AM05 predicts that double perovskite Ba₂CdWO₆ has a cell volume V of 581.2 Å³ and a number of atoms in the cell of 40. r2SCAN meta-GGA predicts that CuGePS [R3m] has a cell volume (hexagonal axes) of 224.6 Å³ and a number of atoms in the cell of 12. AM05 gives HfV₃P₂ [No. 107] a conventional cell volume (12 atoms) of 163.3 Å³. DFT (PBEsol) predicts that cubic perovskite CsSnF₃ has a unit cell volume of 104.6 Å³ and a number of atoms in the cell of 5.